DFT results

AgSb₂F₁₂ (silver(II) hexafluoroantimonate) (No. 2)
functional: r²SCAN
remark: doubtful: it includes the strain energy of another functional's geometry
formation energy: -2.21 eV/atom

Ba₃CrPu₂O₉ (No. 164)
functional: r²SCAN
formation energy: -3.10 eV/atom

W₂ZrMoS₈ (No. 156)
functional: rev-vdW-DF2
remark: doubtful: it includes the strain energy of another functional's geometry
formation energy: -1.06 eV/atom

Ni₄CuAgAl₂ (No. 65)
functional: LDA
remark: doubtful: it includes the strain energy of another functional's geometry
formation energy: -0.31 eV/atom